First-principles data

Ba₆Sr₅Mg (Immm, #71) | r2SCAN | formation energy: 0.00 eV/atom
amorphous Zn70Mg25In5 oxide | r²SCAN+rVV10 (remark: a learned potential made the glass) | density: 4.954 g/cm³ | Young's modulus: 93.266 GPa | mean coordination of the cations: 4.163 | mean bond length: 1.993 Å | formation energy: -1.846 eV/atom
Cd₂SeS (I4̄2d, #122), temperature: 300 | Boltzmann equation in PET-MAD, on a structure that the potential relaxed and DFT didn't | mean lattice thermal conductivity at 300 K by the Boltzmann equation in a learned potential: 6.47 W/(m K) | lattice thermal conductivity in its best direction at 300 K by the Boltzmann equation in a learned potential: 6.56 W/(m K) | lattice thermal conductivity in its worst direction at 300 K by the Boltzmann equation in a learned potential: 6.30 W/(m K) | ratio of the best direction's lattice thermal conductivity to the worst's at 300 K by the Boltzmann equation in a learned potential: 1.04 | mean lattice thermal conductivity with one isotope of each element at 300 K by the Boltzmann equation in a learned potential: 6.57 W/(m K) | mean width of the phonons, as a share of their frequency, at 300 K by the Boltzmann equation in a learned potential: 2.57 %
CsAlSeS (Ama2, #40), +1% uniaxial strain along [001], other dimensions held | r2SCAN | energy relative to the unstrained cell: 0.175 meV/atom | uniaxial stress, positive in tension: 0.153 GPa
HgBiAs (Cmcm) | r²SCAN+rVV10 | states at the Fermi level per eV per atom of its element (Hg 5d): 0.012 | states at the Fermi level per eV per atom of its element (Bi 6s): 0.030 | states at the Fermi level per eV per atom of its element (Bi 6p): 0.32 | states at the Fermi level per eV per atom of its element (As 4s): 0.021 | states at the Fermi level per eV per atom of its element (As 4p): 0.34
Pm-3m TmTl(111) on P-3m1 Pr2O2Se(0001) | r²SCAN+rVV10 with HSE06 band edges (remark: this method failed a lab check: a barrier's change between two metals on one substrate; 4f levels left out) | electron barrier: 0.72 eV | hole barrier: 2.28 eV
YCu2Pb (Fm-3m) | r2SCAN | formation energy: -0.24 eV/atom
HfPdAgIn (F-43m) | r2SCAN | interband ε2 (3 eV): 11 | interband ε2 (5 eV): 11
Ca₂Cu₃Ga₂ (C2/m, #12) | r2SCAN | resistivity times mean free path along worst axis: 37.0 ×10⁻¹⁶ Ω m²
LaMnTiSi2 (I-4m2) | r2SCAN (remark: doubtful) | formation energy: -0.67 eV/atom
Ta₁₀Ge₇ (P3̄1m, #162) | r2SCAN | width of hyperbolic range: 0.00 eV | mean interband ε2 from 800 to 2500 nm: 45
CH3CeO7S (P41) | HSE06 | theoretical least direct gap: 4.66 eV
Cs₃Br₂Cl (Cmcm, #63) | r2SCAN | lowest optical phonon at the zone centre (negative if imaginary): 35.79 cm⁻¹ | mean electronic relative permittivity: 2.421 | long-wavelength refractive index (mean over directions): 1.556
In₃CrF₆ (R3̄, #148) | r²SCAN+U | percent change of axes for 1 percent of volume (a): 0.30 | percent change of axes for 1 percent of volume (c): 0.40
Be₄Ni₃Al₅O₁₆ (P1, #1) | HSE06 | formation energy: -2.50 eV/atom
LaCuSb (P6₃/mmc, #194) | PBEsol | elastic constant C33: 103.2 GPa | elastic constant C44: 54.54 GPa | Drude plasma energy (mean over directions): 3.214 eV | Drude plasma energy (in the basal plane): 3.474 eV | Drude plasma energy (along c): 2.617 eV | resistivity times mean free path, ρλ (mean over directions): 15.48 10⁻¹⁶ Ω m²